Compound, Space group, Theory, Result
TiRh3, Pm-3m, GAM, cell volume 57.56 Å³; number of formula units Z 1; volume per atom 14.39 Å³
LiAg2Al3O6, C2/m, r2SCAN meta-GGA, cell volume 255.1 Å³; number of atoms in the cell 24; volume per atom 10.63 Å³
Sc2Y3AlN6, Cmmm, GGA-PBEsol, cell volume 298.7 Å³; number of atoms in the cell 24; volume per atom 12.45 Å³
BaCr2RuO6, C2/m, r2SCAN+U, cell volume 283.4 Å³; number of formula units Z 2; volume per atom 14.17 Å³
K2YBiS4, P2/m, r2SCAN meta-GGA, cell volume 212.7 Å³; number of atoms in the cell 8
Ca3Zr2O7, Cmc21, r2SCAN meta-GGA, cell volume (Z = 4) 647.0 Å³
zinc-blende SiGe, F-43m, DFT-LDA, cell volume 166.1 Å³; number of atoms in the cell 8
BC8 germanium, -, GGA-PBE, cell volume (16 atoms) 354.8 Å³; volume per atom 22.18 Å³
Pb6SSe5, C2/m, GFN1-xTB (tight binding), cell volume (Z = 2) 611.2 Å³
Ba2Pt, R-3m, r2SCAN+rVV10, cell volume (hexagonal axes) 399.9 Å³; number of atoms in the cell 9; volume per atom 44.44 Å³
KNaH2, P4/mmm, r2SCAN meta-GGA, cell volume 75.56 Å³; number of formula units Z 1
V2Cu5Ni, P-4m2, r2SCAN meta-GGA, cell volume (Z = 1) 94.24 Å³
copper germanium sulphide (Cu2GeS3), P31m, PET-OMat-S (machine-learned potential), cell volume 228.8 Å³; number of formula units Z 2
Cu2SnWO6, R-3, PET-MAD-S 1.6 (machine-learned potential), cell volume (hexagonal axes) 328.4 Å³; number of atoms in the cell 30
K2CuBr, Cmcm, PET-MAD-S 1.6 (machine-learned potential), cell volume 555.3 Å³; number of atoms in the cell 16
silver gallium diselenide (AgGaSe2), Pmn21, r2SCAN+rVV10, cell volume 198.2 Å³; number of formula units Z 2; volume per atom 24.78 Å³
CdGa2SnAs4, I-42m, GGA-PBEsol, cell volume 403.4 Å³; number of formula units Z 2
PdCoIn4, P4/mmm, MS-PBEl, cell volume (Z = 1) 123.4 Å³; volume per atom 20.57 Å³
AgScSnTe3, Cmcm, r2SCAN+rVV10, cell volume 657.6 Å³; number of atoms in the cell 24
Dy4SnTe3, I4/mmm, r2SCAN+rVV10, cell volume 461.6 Å³; number of atoms in the cell 16
Pb2SrHfO6, Fm-3m, GGA-PBEsol, cell volume (40 atoms) 646.7 Å³
NiPd2Cu, P4/mmm, r2SCAN meta-GGA, cell volume (Z = 1) 52.44 Å³
wurtzite indium(III) phosphide, -, DFT-LDA, cell volume 99.56 Å³; number of formula units Z 2
Mg6Cu16Si7, Fm-3m, r2SCAN meta-GGA, cell volume (Z = 4) 1554 Å³